Computed values

## RbCaSbCl6 (space group P312)
PBEsol results
calculated E_g^dir: 3.531 eV

## Ca7Bi3N2 (space group I4/mmm)
r2SCAN+rVV10 results
single-crystal elastic constant C11: 104 GPa
single-crystal elastic constant C12: 27.5 GPa
single-crystal elastic constant C13: 27.2 GPa
single-crystal elastic constant C33: 102 GPa
single-crystal elastic constant C44: 22.2 GPa
single-crystal elastic constant C66: 43.5 GPa

## C6H4O4N2·2H2O (space group P-1)
r2SCAN+rVV10 results
electron effective mass m_e* at 3° to [101]: 0.72 m_0
electron effective mass m_e* at 5° to [10−1]: 6.1 m_0
effective electron mass at 3° to the b* axis: 15 m_0

## LaScNi2Si2, slab cut parallel to the (11-20) plane, thickness ≈ 8 Å, indices referred to the ordered cell, Lu substituted for the outermost La
r2SCAN results
calculated E_g: 0.0 eV

## ilmenite-type ZnTiO3 (space group R-3)
HSE06+BSE results
binding energy E_b of the lowest-energy direct exciton: 0.415 eV
lowest dipole-allowed exciton energy: 4.463 eV
refractive index n at 589 nm with electron-hole interaction: 2.395

## MgTe2O5(010) [Pbcn]/Ba2PbO4(112) [I4/mmm] interface
r2SCAN+rVV10 results
work per unit area to separate the interface into two free surfaces: 1.36 J/m^2
shortest interfacial contact distance: 1.98 Å
interface dipole: 1.40 eV

## ZrS2/WTeS van der Waals heterostructure
r2SCAN+rVV10 with HSE06 band edges results
remark: this method failed a lab check: barrier for holes
hole barrier from the bottom layer into the top layer: 0.935 eV

## TlAsO4 (space group Cmcm)
HSE06 results
calculated E_g: 2.1 eV

## K4H4TeSSe2 (space group Cm)
PET-OMat-S+D3(BJ) (machine-learned potential) results
remark: without LO-TO splitting
highest optical phonon frequency at Γ: 2570 cm^-1

## NaPbYCl6 (space group P-31c)
r2SCAN shifted to the HSE06 gap with spin–orbit coupling results
index of refraction at 589 nm for light polarized perpendicular to the c-axis: 1.90
real part of the refractive index for E ∥ c at 589 nm: 1.89

## InS (space group R3m), Br on S's site, site 3a at 0 0 0.29, in the growth that favours it most
r2SCAN+rVV10 with HSE06 band edges results
formation energy at the VBM for charge state +1: -0.28 eV
formation energy at the VBM for charge state 0: 1.34 eV
formation energy at the VBM for charge state -1: 3.01 eV

## C12H9BrCl3NO (space group P-1)
r2SCAN+rVV10 results
C–Br nearest-neighbor distance: 1.90 Å

## Rh2IrGe4 (space group C2/m)
r2SCAN results
electronic density of states N(E_F) with SO coupling: 0.35 per eV per atom

## P63/mmc PdTe(10-10) on P21/c La2SiO5(010)
r2SCAN+rVV10 results
shortest interfacial contact distance: 2.10 Å
interface dipole: 0.688 eV

## VMo2Mn5B2 (space group P4/mbm)
r2SCAN results
abs(C_Q) for Mo: 1.91 MHz
highest NQR transition frequency for Mo: 0.518 MHz
principal component of the electric field gradient at the boron site: -0.47 ×10²¹ V/m²
asymmetry parameter of the electric field gradient at B: 0.33
abs(C_Q) for B: 0.462 MHz
highest NQR transition frequency for B: 0.235 MHz

## Ru(CO)3(BF4)2·3H2O (space group R-3)
r2SCAN+rVV10 results
E_f: -1.8 eV atom⁻¹

## MgSnVF6 (space group P-31c)
r2SCAN+U results
distance to the convex hull: 86 meV atom⁻¹
calculated density: 4.03 g/cm³
E_form (SOC): -3.015 eV atom⁻¹

## LaScAl2O6 (space group P-3m1), under uniaxial strain of +1.5% in the [11-20] direction, other dimensions fixed
G0W0+BSE results
remark: doubtful
binding energy E_b of the lowest-energy direct exciton: 0.629 eV
lowest dipole-allowed exciton energy: 5.019 eV

## Rb4Y3PuO8 (space group R-3m)
r2SCAN results
distance to the convex hull: 11 meV atom⁻¹
atomisation energy per atom: 5.46 eV atom⁻¹
calculated density: 5.84 g/cm³
E_form (SOC): -2.877 eV atom⁻¹

## LaPdSbO6 (space group P312), holes
HSE06 with spin–orbit coupling results
peak thermoelectric power factor per relaxation time at room temperature: 15 ×10¹⁰ W/(m K² s)
peak thermoelectric power factor per relaxation time at 600 K: 24 ×10¹⁰ W/(m K² s)
peak thermoelectric power factor per relaxation time at 900 K: 27 ×10¹⁰ W/(m K² s)

## Mg14MnFeO16 (space group P4/mmm)
r2SCAN+U results
electron DOS effective mass: 16 m_0
300 K effective density of conduction-band states N_C: 1.6e+21 cm⁻³
gap to the next-higher conduction band in the same spin channel: 0.00 eV
m_h*: 3.0 m_0
m_dh*: 3.3 m_0
effective DOS N_v (T = 300 K): 1.5e+20 cm⁻³

## HoErO2(CN2) (space group P3m1)
r2SCAN results
E_f: -2.5 eV atom⁻¹

## Ni4IrPt3 (space group C2/m)
r2SCAN results
maximum ρλ over the transport axes: 8.17 ×10⁻¹⁶ Ω m²
current spin polarisation P: 32 %

## InRhO3 (space group Pnma)
r2SCAN with spin–orbit coupling results
remark: The undoped crystal's own electrons and holes change the coefficient by 10 μV/K or more up to 10¹⁹ per cm³ at 900 K, and the second set's often at heavier doping and lower temperature too. Those values, of which some even have their sign reversed, hang on the gap, and on giving electrons and holes the same relaxation time. r2SCAN usually makes a gap too narrow. HSE06 gives these bands a gap of 2.17 eV
intrinsic a-axis conductivity normalised by the relaxation time τ at 600 K: 0.00074 ×10¹⁸ per Ω m s
intrinsic a-axis conductivity normalised by the relaxation time τ at 900 K: 0.029 ×10¹⁸ per Ω m s
intrinsic electrical conductivity in the b direction divided by the relaxation time at 600 K: 0.0016 ×10¹⁸ per Ω m s
intrinsic electrical conductivity in the b direction divided by the relaxation time at 900 K: 0.073 ×10¹⁸ per Ω m s
σ_c/τ (undoped, 600 K): 0.0010 ×10¹⁸ per Ω m s
σ_c/τ (undoped, 900 K): 0.043 ×10¹⁸ per Ω m s

## BiGaO3 (space group Pcca)
r2SCAN results
remark: without LO-TO splitting
highest optical phonon frequency at Γ: 738 cm^-1

## AgBiS2 (space group R-3m), Bi_S center, in the growth regime where the defect forms most readily
r2SCAN with HSE06 band edges results
remark: further charges may be stable
defect formation energy at mid-gap: 1.98 eV

## Fe2Co3Ge (space group P-3m1), uniaxially strained by -1% along [0001]
PBEsol results
net magnetic moment μ: 1.6 μ_B/atom

## Cs2RbIrO4 (space group I-4m2)
r2SCAN results
per-atom electron population of the occupied Cs(5p) states: 5.9
DOS-weighted average of E − E_VBM over occupied Cs 5p states: -8.12 eV
per-atom electron population of the occupied Rb(4p) states: 6.0
DOS-weighted average of E − E_VBM over occupied Rb 4p states: -10.83 eV
per-atom electron population of the occupied Ir(5d) states: 6.4
DOS-weighted average of E − E_VBM over occupied Ir 5d states: -4.11 eV

## TbRuSi (space group Pnma)
r2SCAN results
phonon energy at 50% accumulation of the 77 K electrical resistivity: 13 meV

## Mn3RhAs4 (space group P2/m)
r2SCAN results
plasma frequency ω_p: 4.05 eV
Fermi velocity v_F (rms): 5.78 ×10⁵ m/s
figure of merit ρ_0λ: 19.2 ×10⁻¹⁶ Ω m²
minimum unscreened plasma frequency: 3.89 eV
largest intraband plasma frequency: 4.25 eV
ρλ along the most favorable axis: 17.1 ×10⁻¹⁶ Ω m²

## Y2Pt4Ga5 (space group Fmmm)
r2SCAN results
per-atom electron population of the occupied Ga(4p) states: 2.3
mean energy of the filled gallium 4p states measured from the Fermi level: -4.07 eV

## PrThCo4 (space group R3m)
r2SCAN results
E_f: 0.0 eV atom⁻¹